Computed values

AsO (space group C2/c) (at 3 GPa) was studied in rev-vdW-DF2, where its volume equals 15.5 Å³ per atom.
Within r2SCAN, Sr₂PtAu₃Ge₄ (space group P-4m2, no. 115) is found to have an electrons per atom (filled shells, Ge 4p) of 3.1 and a band centre from the Fermi level (filled shells, Ge 4p) of -3.40 eV.
samarium iodate (space group P2₁/c, no. 14) was studied in r2SCAN (remark: 4f levels left out), where its gap slope with pressure equals -29.5 meV/GPa, its calculated gap slope with log volume equals 0.93 eV, its calculated least direct gap slope with log volume equals 0.51 eV and its hydrostatic bulk modulus equals 31.5 GPa.
Interstitial O in BiCuO2 (space group P21/m) was studied in r2SCAN+rVV10 with HSE06 band edges, where its unpaired electrons (charge 0) equals 2, its unpaired electrons (charge -1) equals 1 and its unpaired electrons (charge -2) equals 0.00.
Within PBEsol, SrPd₄Ag (space group F-43m, no. 216) is found to have a lowest optical phonon at the zone centre (negative if imaginary) of 61.68 cm⁻¹, an electron-phonon coupling constant λ of 0.274 and an electrons' mean free path at 300 K of 6.847 nm.
Within r2SCAN, Y₂ScGaO (space group P4/mmm, no. 123) is found to have a quadrupole coupling size (O) of 0.495 MHz and a highest NQR line (O) of 0.149 MHz.
Within r2SCAN, Ta3Mn2 (space group P4/mmm) is found to have an elastic constant (C11) of 451 GPa, an elastic constant (C12) of 126 GPa, an elastic constant (C13) of 156 GPa, an elastic constant (C33) of 393 GPa, an elastic constant (C44) of 101 GPa and an elastic constant (C66) of 86.2 GPa.
CB electrons in CBTSe (space group Ama2, no. 40) was studied in HSE06+SOC, where its Seebeck coefficient at 600 K (doping 1e+18 per cm³) equals -488 μV/K, its Seebeck coefficient at 600 K (doping 1e+19 per cm³) equals -303 μV/K, its Seebeck coefficient at 600 K (doping 1e+20 per cm³) equals -170 μV/K and its Seebeck coefficient at 600 K (doping 1e+21 per cm³) equals -52 μV/K.
La₂PbO₅ (space group Pbam, no. 55) was studied in HSE06, where its volume equals 14.0 Å³ per atom.
Within B3LYP, Bi₂BeO₄ (space group Fddd, no. 70) is found to have a volume of 14.1 Å³ per atom.
Within r2SCAN+rVV10 with HSE06 band edges, the Ni₃Si(100) (Pm-3m)/CaMg₂N₂(10-11) (P-3m1) interface (remark: this method failed a lab check: a barrier's change between two metals on one substrate) is found to have an electron barrier of 1.73 eV and a hole barrier of 1.57 eV.
Ti₆Mn₅Si (space group Pmmn, no. 59) was studied in r2SCAN, where its energy above hull equals 48 meV/atom, its cohesive energy equals 4.30 eV/atom and its density equals 5.95 g/cm³.
melilite-type Sr₂MnGe₂OS₆ was studied in r2SCAN+SOC, where its magnetic anisotropy constant equals 0.041 MJ/m³ and its magnetic anisotropy energy equals 0.072 meV per magnetic atom.
Zn5TeSe4 (space group P3m1) was studied in G0W0@r2SCAN (with r2SCAN's spin-orbit coupling added), where its calculated least direct gap by G0W0 with spin-orbit coupling equals 1.50 eV and its calculated excess of the least direct gap over the band gap by G0W0 with spin-orbit coupling equals 0.00 eV.
Within r2SCAN, Cs2Ti2O5 (space group C2/m) is found to have a volume of 18.0 Å³ per atom.
amorphous Si₂₀Te₈₀ (at.%) was studied in r2SCAN+rVV10 (remark: a learned potential made the glass), where its density equals 4.913 g/cm³, its Young's modulus equals 17.701 GPa, its mean coordination equals 2.500, its mean bond length equals 2.640 Å and its formation energy equals 0.055 eV/atom.